Simulation summary

According to r2SCAN, Al9 Ni4 Y11 [Cmmm] has a formation energy relative to the convex hull of 7 meV/atom, an E$_{coh}$ per atom of 4.51 eV per atom, a N(E$_{F}$) of 0.46 per eV per atom, a band value of the electronic specific heat coefficient of 25.9 mJ/(mol K²) and a crystallographic density D$_{x}$ of 4.67 g cm⁻³.

According to PBEsol+DMFT, ErCoAg [Imma] has a γ of 14.946 mJ/(mol K²).

At the r2SCAN level, Ga1 Ir1 Sc1 Zn1 [F$\bar{4}$3m] shows a formation energy relative to the convex hull of 92 meV/atom, an E$_{coh}$ per atom of 4.53 eV per atom, a N(E$_{F}$) of 0.30 per eV per atom, a band value of the electronic specific heat coefficient of 2.80 mJ/(mol K²), a crystallographic density D$_{x}$ of 10.26 g cm⁻³ and an E$_{form}$ (SOC) of -0.660 eV per atom.

At the PBEsol+DMFT level, Fe2 Re1 Si3 [Cmmm] shows a γ of 54.840 mJ/(mol K²).

At the r2SCAN level, Nb2Al [P42/mnm] shows a lattice vibrational entropy at 50 K of 4.5 J/(mol K), a lattice vibrational entropy at 100 K of 22.2 J/(mol K), a lattice vibrational entropy at 200 K of 57.3 J/(mol K), a lattice vibrational entropy at 298 K of 83.4 J/(mol K), a lattice vibrational entropy at 600 K of 133.2 J/(mol K) and a lattice vibrational entropy at 1000 K of 170.7 J/(mol K).

At the PBEsol+DMFT level, Cu2 La1 Lu1 O5 [Cm] (+3.6% [010] uniaxial strain, lateral dimensions fixed) shows a γ of 12.753 mJ/(mol K²).

At the r2SCAN level, Au8 Pd1 Y2 [Immm] shows a formation energy relative to the convex hull of 87 meV/atom, an E$_{coh}$ per atom of 4.12 eV per atom, a N(E$_{F}$) of 0.38 per eV per atom, a band value of the electronic specific heat coefficient of 10.0 mJ/(mol K²), a crystallographic density D$_{x}$ of 14.33 g cm⁻³ and an E$_{form}$ (SOC) of -0.507 eV per atom.

According to r2SCAN, MoCoPt6 [C2/m] has a formation energy relative to the convex hull of 18 meV/atom, an E$_{coh}$ per atom of 5.77 eV per atom, a N(E$_{F}$) of 0.69 per eV per atom, a band value of the electronic specific heat coefficient of 13.04 mJ/(mol K²), a crystallographic density D$_{x}$ of 18.51 g cm⁻³ and an E$_{form}$ (SOC) of -0.198 eV per atom.

According to PBEsol+DMFT, In2 Pd3 S2 [R$\bar{3}$m] has a γ of 5.215 mJ/(mol K²).

At the r2SCAN level, Cu2 Sr1 Zn2 [C2/c] shows a formation energy relative to the convex hull of 54 meV/atom, an E$_{coh}$ per atom of 2.64 eV per atom, a N(E$_{F}$) of 0.42 per eV per atom, a band value of the electronic specific heat coefficient of 4.95 mJ/(mol K²) and a crystallographic density D$_{x}$ of 5.88 g cm⁻³.

According to PBEsol+DMFT, Co3 V1 [Pm$\bar{3}$m] has a γ of 11.736 mJ/(mol K²).

According to r2SCAN, Hf2TaFe5B2 [P4/mbm] has a formation energy relative to the convex hull of 166 meV/atom, an E$_{coh}$ per atom of 5.93 eV per atom, a N(E$_{F}$) of 0.17 per eV per atom, a band value of the electronic specific heat coefficient of 3.9 mJ/(mol K²), a crystallographic density D$_{x}$ of 11.84 g cm⁻³ and an E$_{form}$ (SOC) of -0.297 eV per atom.

At the r2SCAN level, Cu2 Sc3 Zn9 [Immm] shows a formation energy relative to the convex hull of 29 meV/atom, an E$_{coh}$ per atom of 2.66 eV per atom, a N(E$_{F}$) of 0.49 per eV per atom, a band value of the electronic specific heat coefficient of 16.2 mJ/(mol K²) and a crystallographic density D$_{x}$ of 6.48 g cm⁻³.

At the PBEsol+DMFT level, Y3Ru2Al [P4/mmm] shows a γ of 7.956 mJ/(mol K²).

According to r2SCAN+rVV10, harmonic, at constant volume, Al1 As2 Ca3 Li1 S2 [R3m] has a harmonic heat capacity C$_{V}$ at 298 K (r2SCAN) of 202.5 J/(mol K).

According to r2SCAN, Ca2 Cu3 Ga5 [P$\bar{4}$m2] has a formation energy relative to the convex hull of 75 meV/atom, an E$_{coh}$ per atom of 3.33 eV per atom, a N(E$_{F}$) of 0.32 per eV per atom, a band value of the electronic specific heat coefficient of 7.6 mJ/(mol K²) and a crystallographic density D$_{x}$ of 5.66 g cm⁻³.

According to r2SCAN, Cu1 Y1 [Cmcm] has a formation energy relative to the convex hull of 11 meV/atom, an E$_{coh}$ per atom of 4.24 eV per atom, a N(E$_{F}$) of 0.83 per eV per atom, a band value of the electronic specific heat coefficient of 3.90 mJ/(mol K²) and a crystallographic density D$_{x}$ of 5.88 g cm⁻³.

At the r2SCAN, quasi-harmonic to first order, at constant pressure, with the electrons' part, if any level, NiTh4N4 [I4/mmm] shows a heat capacity at constant pressure at 300 K (r2SCAN) of 201.6 J/(mol K).

At the PBEsol+DMFT level, Y2IrCo [P4/mmm] shows a γ of 13.056 mJ/(mol K²).

According to PBEsol+DMFT, Ag5 Al4 Co6 Rh1 [Fmm2] has a γ of 289.0 mJ/(mol K²).

According to r2SCAN, Al3 Au2 Cu1 Hf3 [P$\bar{6}$2m] has a formation energy relative to the convex hull of 12 meV/atom, an E$_{coh}$ per atom of 5.06 eV per atom, a N(E$_{F}$) of 0.33 per eV per atom, a band value of the electronic specific heat coefficient of 7.02 mJ/(mol K²), a crystallographic density D$_{x}$ of 11.32 g cm⁻³ and an E$_{form}$ (SOC) of -0.587 eV per atom.

At the r2SCAN+rVV10 level, K6MnTe4 [P63mc] shows a lattice vibrational entropy at 50 K of 98 J/(mol K), a lattice vibrational entropy at 100 K of 232 J/(mol K), a lattice vibrational entropy at 200 K of 404 J/(mol K), a lattice vibrational entropy at 298 K of 509 J/(mol K), a lattice vibrational entropy at 600 K of 700 J/(mol K) and a lattice vibrational entropy at 1000 K of 839 J/(mol K).

At the r2SCAN+rVV10 level, Ge1 Se1 Te1 [P2$_{1}$/m] shows a lattice vibrational entropy at 50 K of 22.2 J/(mol K), a lattice vibrational entropy at 100 K of 54.6 J/(mol K), a lattice vibrational entropy at 200 K of 99.6 J/(mol K), a lattice vibrational entropy at 298 K of 128.1 J/(mol K), a lattice vibrational entropy at 600 K of 179.4 J/(mol K) and a lattice vibrational entropy at 1000 K of 217.5 J/(mol K).

At the r2SCAN+DMFT at 600 K with a fixed double counting level, Fe3 Ti4 Zn5 [P$\bar{6}$m2] (double counting: fixed, bands: r2scan, kelvin: 600) shows a spectral weight on magnetic ions normalised to the total at the poorer edge of the DMFT energy gap, assigned 0 if there is no gap or a broad band sets it of 0.00 % and an electronic heat capacity coefficient by DMFT of 72 mJ/(mol K²).